SrInAs (Pnma) / r2SCAN + SOC (remark: The undoped crystal's own electrons and holes change the coefficient by 10 μV/K or more up to 10²⁰ per cm³ at 300 K, up to 10²⁰ at 600 K and up to 10²⁰ at 900 K, and the second set's often at heavier doping and lower temperature too. Those values, of which some even have their sign reversed, hang on the overlap, and on giving electrons and holes the same relaxation time. r2SCAN can close a real gap. HSE06 gives these bands no gap) / undoped a-axis Seebeck coefficient at 300 K -42 μV/K / undoped a-axis Seebeck coefficient at 600 K -68 μV/K / undoped a-axis Seebeck coefficient at 900 K -78 μV/K / intrinsic Seebeck coefficient along the b axis at 300 K 25 μV/K / intrinsic Seebeck coefficient along the b axis at 600 K 52 μV/K / intrinsic Seebeck coefficient along the b axis at 900 K 66 μV/K
Cs4Re6(CN)4S9 (P-1), (01-1) surface, ending in N over N and Cs, from the bulk band edges / DFT-HSE06 / surface electron affinity χ 2.47 eV
β-As2Te3 (R-3m) / r2SCAN+rVV10 / calculated density 6.22 g/cm3 / formation energy ΔEcp relative to the most competing phases 15 meV/atom / atomization energy per atom 2.70 eV per atom [measured: As2Te3 (C2/m): density = 6 g/cm³ (300 K), cohesive energy = 2.64 eV per atom (heats of formation)]
SiP2O7 (P63/m) / DFT-r2SCAN / number of electrons in occupied 3p states per Si atom 1.0 / occupied Si 3p band centre relative to the VBM -6.96 eV / number of electrons in occupied 3p states per P atom 1.1 / occupied P 3p band centre relative to the VBM -5.99 eV / number of electrons in occupied 2p states per O atom 5.1 / occupied O 2p band centre relative to the VBM -3.17 eV